Computed values

[r2SCAN+rVV10] Ba₂CBi (I4̄2d): total spin moment = 0.00 μB/formula unit
[r2SCAN] Ag₂NiF₆ (P2₁/c): magnetic moment per formula unit = 0.00 μB
[PBEsol] Ta₁₁RuSi₂₄ (C2): total magnetic moment = 0.00 μB per formula unit
[r2SCAN] gamma-MoNi₃: magnetic moment per formula unit = 0.00 μB
[r2SCAN] CrIrSi (Pnma): magnetic moment = 0.00 μB/formula unit
[r2SCAN+rVV10] Na₃Mg₂UTe₆ (C2/m): magnetic moment = 0.00 μB per formula unit
[PBE+U] Cs₂SrV₄O₁₂ (P4/mmm): net moment = 0.00 μB/formula unit
[vdW-DF-C09] Rh₂MnSe₆ (C2/m) (remark: another spin order may be lower): magnetic moment per formula unit = 1.69 μB
[r2SCAN] Ba₅NiZn₂ (Fmmm): M_tot per f.u. = 0.39 μB
[r2SCAN+rVV10] Rb₂Pu₃S₆ (C2/m): total magnetic moment = 14.00 μB/formula unit
[HSEsol] BiCuSCl₂ (Cmcm): M_tot = 0.00 μB per formula unit
[r2SCAN+rVV10] LiCaAs (P6̄2m): M_tot = 0.00 μB per formula unit